First-principles data

| crystal | symmetry | functional | energy separation between the two highest valence bands [eV] |
|---|---|---|---|
| CaC2 | I4/mmm | r2SCAN | 1.33 |
| scheelite SrWO4 | I41/a | r2SCAN | 0.00 |
| ZnPdTeO6 | P-31c | r2SCAN | 0.00 |
| LaInPO | R-3m | r2SCAN | 0.35 |
| Na6Sn2Se7 | C2/c | r2SCAN+rVV10 | 0.00 |
| TlZnGaO4 | R3m | r2SCAN | 0.00 |
| BaHoIO6 | P312 | r2SCAN | 0.12 |
| NaLaBr4 | P2/c | r2SCAN+rVV10 | 0.05 |
| ordered Ba1.5Sr0.5BeO3 | P-3m1 | r2SCAN | 0.10 |
| C14H9BrN2O2 | P21 | r2SCAN+rVV10 | 0.00 |
| HgH2SCl2 | Cmc2_1 | r2SCAN+rVV10 | 0.04 |
| CuAl2AsSe2 | I-4m2 | r2SCAN | 0.00 |
| RbHg2GaF8 | P-1 | r2SCAN | 0.12 |
| MgCdP2O7 | C2 | r2SCAN | 0.24 |
| RbNaPbCl6 | P312 | r2SCAN+rVV10 | 0.00 |
| RbTlCl2 | P4/mmm | r2SCAN+rVV10 | 1.06 |
| Rb2AuSb | Cmcm | r2SCAN+rVV10 | 0.50 |
| BaSb2B2O7 | R32 | r2SCAN | 0.63 |
| CsBe2H5 | P4_132 | r2SCAN | 0.02 |
| Cu2HfTeSeS | C2/m | r2SCAN | 0.45 |
| zinc-blende GaSb | F-43m | r2SCAN+rVV10 | 0.00 |
| CaAl2B28 | P1 | r2SCAN | 0.08 |
| K3CuGe4 | Pmmn | r2SCAN | 0.00 |
| YSe3 | C2 | r2SCAN+rVV10 | 0.29 |